Calculated properties

Calculations on FeCu$_2$Al$_4$ (I4/mmm, #139) with OFR2 (remark: doubtful: it includes the strain energy of another functional's geometry) yield an energy relative to the R3m structure of 2.38 meV/atom.